According to MACE-MPA-0 (machine-learned potential), rock-salt InSe (Fm-3m) has a conventional cell volume of 211.8 Å³ and a number of atoms in the cell of 8.
At the r2SCAN level, Co10HfSc (Pmmm) shows a conventional cell volume (12 atoms) of 154.3 Å³.
According to r2SCAN, Pt2ThLu (P2_1/m) has a conventional cell volume of 181.0 Å³, a number of atoms in the cell of 8 and a volume per atom of 22.63 Å³.
According to HSE06, Ti5TaN6 (P-3m1) has a conventional cell volume (12 atoms) of 114.2 Å³ and a volume per atom of 9.517 Å³.
At the PBEsol level, LaCdGa (P63mc) shows a conventional cell volume (6 atoms) of 146.8 Å³.
At the LDA level, AgKO (I4/mmm) shows a conventional cell volume (Z = 8) of 489.3 Å³.
At the Stillinger-Weber (force field) level, Cd3ZnSe4 (Amm2) shows a conventional cell volume of 422.2 Å³, a number of atoms in the cell of 16 and a volume per atom of 26.39 Å³.
At the r²SCAN+rVV10 level, Ga2S2ClI (Pmm2) shows a conventional cell volume of 141.1 Å³ and a number of formula units Z of 1.